the Hf3TaRu4 (104) surface in P4/mmm was studied in r2SCAN, where its work function equals 4.48 eV.

Within r2SCAN, a sheet of AmOBr (+2.25% biaxial strain in its plane) (remark: doubtful) is found to have a work function of 5.79 eV.

A vanadium substitutional on Zr in a sheet of zirconium disulfide (25% V) was studied in HISS (remark: doubtful: the k-mesh, or the interpolation on it, may be too coarse), where its work function equals 7.33 eV.

The (100) surface of Ca3Ir4Ge4 in I-43m (ending in 2 Ir over 2 Ge) was studied in r2SCAN, where its work function equals 4.91 eV.

the Ti3Sn (110) surface in Pm-3m (2 Ti termination above TiSn) was studied in r2SCAN, where its work function equals 3.45 eV.

The (10-11) surface of InZr3N2 in P63/mmc (ending in In (out of InZrN) over Zr, ZrN (out of InZrN), Zr, N, InN (out of InZrN) and Zr) was studied in r2SCAN, where its work function equals 3.49 eV.

The (110) surface of Nb5Ga in Cmmm (ending in half a plane of Ga over Nb) was studied in r2SCAN, where its work function equals 4.20 eV.

Within r2SCAN, the ScPtZn (021) surface in Cmcm is found to have a work function of 3.38 eV.

Within r2SCAN, the ThRuSi3 (110) surface in I4mm is found to have a work function of 4.12 eV.

the yttrium hexaboride (110) surface in Pm-3m (5.8 Å film) was studied in HISS, where its work function equals 5.28 eV. In the lab, YB6 (Pm-3m) shows a work function of 2.22 eV (Richardson work function, thermionic emission).

The (10-10) surface of ScAgSn in P63mc (7.9 Å film) was studied in TASK, where its work function equals 4.00 eV.

the CoPt2Zn (112) surface in P4/mmm was studied in r2SCAN, where its work function equals 4.69 eV.

Within rev-vdW-DF2, a slab model of the (110) surface of ScZr4N5 (about 10 Å thick ({210} on the underlying cubic axes), with C for the outermost N) is found to have a work function of 3.39 eV.

the CaNbV2N5 (130) surface in Cmcm was studied in r2SCAN, where its work function equals 3.37 eV.

the Ca3YS4 (102) surface in Pmmm was studied in r2SCAN, where its work function equals 2.05 eV.

Within r2SCAN, the hP12-tungsten diboride (10-12) surface in P63/mmc (W termination above B) is found to have a work function of 4.69 eV.